{"compound": "ScCdSn", "space_group": "Cmmm", "method": "r²SCAN", "Sc 3d projected DOS at the Fermi level (states/eV per Sc atom)": 0.81, "Cd 4d projected DOS at the Fermi level (states/eV per Cd atom)": 0.006, "Sn 5s projected DOS at the Fermi level (states/eV per Sn atom)": 0.038, "Sn 5p projected DOS at the Fermi level (states/eV per Sn atom)": 0.18}